Computed values

Compound; Space group; Case; Method; Remark; Result
(133)-oriented Zn₅Pd₄Sr₂ surface; No. 69; -; DFT (r2SCAN); -; surface energy 0.94 J/m2
CaSeO₃; No. 62; temperature: 300 K; DFT (r2SCAN); -; "cubic forces at classical thermal displacements percent of harmonic 16; four phonon percent of heat carrying phonons scattering 6; tunnelling percent of conductivity 7"
TaW2B; Cmcm; -; DFT (r2SCAN); metallic, and in good metals electrons carry most of the heat; "Debye mean of the sound speeds 3.68 km/s; highest sound speed in any direction 5.83 km/s; lowest sound speed in any direction 3.16 km/s; acoustic impedance of a polycrystal 98.2 MRayl; least lattice thermal conductivity at 300 K by Cahill's model 1.05 W/(m K)"
Bi₄InCa; No. 63; -; r2SCAN+rVV10; -; states at the Fermi level 0.56 per eV per atom
BaLaAgSe2S; Cmcm; -; r2SCAN+rVV10; -; distance to the next valence band 0.00 eV
PtS; No. 84; Se_S, in the growth regime where the defect forms most readily; r2SCAN with HSE06 band edges; -; formation energy with Fermi level at valence band top (charge 0) 0.28 eV
Cu₂TlBr₂Cl; No. 63; -; r2SCAN+rVV10; -; "energy above hull 36 meV/atom; cohesive energy 3.10 eV/atom; density 5.84 g/cm³; formation energy with spin-orbit coupling -0.585 eV/atom"
2H-WS₂; -; temperature: 300 K; r2SCAN+rVV10; -; "median speed (heat carriers along the worst direction) 1.0 km/s; median lifetime (heat carriers along the worst direction) 56 ps"
CdCa₂Rb₃F₉; No. 164; -; hybrid DFT (HSE06); -; "theoretical least direct gap 7.61 eV; theoretical band gap with spin-orbit coupling 7.50 eV"
1T-HfS2; P-3m1; -1.5% uniaxial strain along [11-20]; r2SCAN+D3(BJ); -; "energy relative to the unstrained cell 2.495 meV/atom; uniaxial stress, positive in tension -2.313 GPa"
GaKSi; No. 194; -; DFT-LDA; -; lowest optical phonon at the zone centre (negative if imaginary) 52.50 cm⁻¹
L21 AlMnCo₂; -; -; DFT (r2SCAN); -; "zero point swelling 0.63 % of volume; volume at 300 K 11.48 Å³/atom; density at 300 K 7.23 g/cm³; static bulk modulus 187 GPa; bulk modulus at 0 K 181 GPa; bulk modulus at 300 K 175 GPa"
UCaCsBr₆; No. 163; -; r2SCAN+U; -; band centre from the valence band top (filled shells, Br 4p) -3.28 eV
InAu₄Ag; No. 12; -; DFT (r2SCAN); -; "reflectance (450 nm) 58 %; reflectance (550 nm) 72 %; reflectance (633 nm) 80 %; reflectance (650 nm) 81 %"
BeLiP; No. 129; p-type transport; HSE06 + SOC; -; "highest power factor over relaxation time (300 K) 22 ×10¹⁰ W/(m K² s); highest power factor over relaxation time (600 K) 51 ×10¹⁰ W/(m K² s); highest power factor over relaxation time (900 K) 84 ×10¹⁰ W/(m K² s)"
Ga₆RuNi₅; No. 65; -; DFT (r2SCAN); -; "mean Bader basin volume (Ni) 12.1 Å³; mean Bader basin volume (Ru) 16.3 Å³; mean Bader basin volume (Ga) 11.7 Å³"
Pu₂O₂CN₂; No. 164; -; DFT (r2SCAN); -; "mean Bader charge (Pu) 2.10 e; mean Bader charge (C) 1.71 e; mean Bader charge (O) -1.34 e; mean Bader charge (N) -1.62 e"
(101̄0)-oriented SnPbSSe surface; No. 166; thickness t = 4.8 Å; DFT (PBEsol); doubtful: a label or description may not fit the structure that was computed; surface ionization energy 4.91 eV
AgPS3; C2/m; -; r2SCAN shifted to the HSE06 gap; -; "refractive index at 589 nm (along b) 2.42; refractive index at 589 nm (along c) 2.57; refractive index at 589 nm (perpendicular to the bc plane) 2.71"
Au₄ScCa; No. 123; Li_Au (next to 5 Au, 4 Ca and 1 Sc), site fraction 1/16; PET-OMat-S (machine-learned potential); -; substitution energy 0.39 eV
Pna21 BeSiN2(010) on F-43m CdTe(110); -; -; r2SCAN+rVV10; -; "work of separation 0.41 J/m²; shortest distance across 2.28 Å; interface dipole 0.49 eV"
Sc4Pt3In; P4/mmm; -; DFT (r2SCAN); -; resistivity times mean free path along worst axis 13.4 ×10⁻¹⁶ Ω m²
In₅PdLa; No. 123; -; phonons alone in r2SCAN, at 300 K; -; "mean free path of electrons at 300 K in r2SCAN, with any correction for spin-orbit coupling 8.4 nm; phonon-limited resistivity at 300 K 18.04 μΩ cm"
CuCaSrO₂Br₂; No. 107; -; hybrid DFT (HSE06); -; theoretical least direct gap 3.42 eV
ScLa₅; No. 65; -; DFT (r2SCAN); -; "resistivity times mean free path along worst axis 25.9 ×10⁻¹⁶ Ω m²; spin polarisation of current 11 %"
amorphous Si–Ca–Al–O–N (21.5 at.% Si, 11 at.% Ca, 8.1 at.% Al, 45.7 at.% O and 13.7 at.% N); -; -; r2SCAN with HSE06's shift; a learned potential made the glass; "theoretical Tauc gap 5.474 eV; refractive index at 633 nm 1.713"
C₁₀H₁₈N₄O₃; No. 63; -; r2SCAN+rVV10; -; "field gradient Vzz (N) -9.86 ×10²¹ V/m²; field gradient's asymmetry (N) 0.14; quadrupole coupling size (N) 4.87 MHz; highest NQR line (N) 3.83 MHz"
(001)-oriented CuHfGe₂ surface; No. 129; top layer Hf, then Ge; DFT (r2SCAN); -; work function 3.39 eV
C₃H₉Li₂NO₇S; No. 2; p-type transport; HSE06 + SOC; The holes are so heavy that they may hop rather than move in bands, which the calculation assumes; "Seebeck coefficient at 300 K (doping 1e+18 per cm³) 772 μV/K; Seebeck coefficient at 300 K (doping 1e+19 per cm³) 573 μV/K; Seebeck coefficient at 300 K (doping 1e+20 per cm³) 375 μV/K; Seebeck coefficient at 300 K (doping 1e+21 per cm³) 178 μV/K"
CoMn₃; No. 115; -; DFT (PBEsol); -; volume 10.3 Å³/atom
AlCoIrZr; No. 216; +2.4% biaxial strain in (001), no Poisson relaxation; DFT (PBEsol); -; lowest optical phonon at the zone centre (negative if imaginary) 145.9 cm⁻¹
In₂CdSiAs₄; No. 121; -; HSE06 + SOC; -; "undoped Seebeck coefficient (600 K) -592 μV/K; undoped Seebeck coefficient (900 K) -386 μV/K"